Simulation summary

crystal & space group & system & functional & remark & result \\
\hline
Cr4Zr3Se12 & P-3m1 & - & r2SCAN+rVV10 & the magnetic order is undecided & max. atomic moment 2.98 μB; magnetic polarization J 0.32 T; E(lowest non-FM order) − E(FM) 0.0 meV per magnetic atom \\
Sr2Ni3IrGe4 & P-4m2, No. 115 & - & DFT (r2SCAN) & - & distance between the nearest nickel and germanium atoms 2.42 Å; distance between the nearest iridium and germanium atoms 2.47 Å; distance between the nearest strontium and nickel atoms 3.18 Å \\
Y2Au4InGa3 & P-4m2, No. 115 & - & DFT (r2SCAN) & - & optical absorption per unit volume of a small spherical particle in water between 400 and 700 nm 20 μm²/μm³; optical absorption per unit volume of a small spherical particle in water between 700 and 1350 nm 5.9 μm²/μm³ \\
Rb2ZnSnTe4 & I-42m & - & hybrid DFT (HSE06) & - & calculated electronic band gap 1.58 eV \\
MgZnNI & Pnma & at 600 K & DFT (r2SCAN) & - & a-axis phonon thermal conductivity κph 1.6 W m-1 K-1; κL along b 1.6 W m-1 K-1; c-axis lattice thermal conductivity 1.1 W m-1 K-1 \\
Fm-3m NbN(100) on C2/m As2Te3(001) & - & - & r2SCAN+rVV10 & this method failed a lab check: work of separation & work of separation (WoS) 1.27 J/m^2 \\
BaPdP & I41md, No. 109 & - & DFT (LDA) & doubtful: it includes the strain energy of another functional's geometry & E_f -0.93 eV atom⁻¹ \\
Ho3(SeO3)4F & P63mc, No. 186 & - & DFT (r2SCAN) & - & average QTAIM charge of Ho 2.32 e; average QTAIM charge of Se 2.09 e; average QTAIM charge of O -1.21 e; average QTAIM charge of F -0.82 e \\
Ba3SrAu2 & C2/m, No. 12 & - & r2SCAN+rVV10 & - & calculated band gap with SOC 0.00 eV \\
Bi2S3 & R-3m & - & r2SCAN+rVV10 & - & mean Bi Bader volume 22.3 Å3; mean S Bader volume 28.7 Å3 \\
Lu2SiSe & R-3m, No. 166 & - & hybrid DFT (HSE06) & - & bulk elastic modulus 69 GPa \\
InCrO3 & Pnma, No. 62 & - & r2SCAN+U & - & pressure dependence ∂νi/∂P of the highest-frequency vibration 4.0 cm-1/GPa; mode Grüneisen parameter of the highest-frequency phonon 1.22; lowest mode Grüneisen parameter γi, excluding modes below 50 cm-1 -0.6; incompressibility 210 GPa \\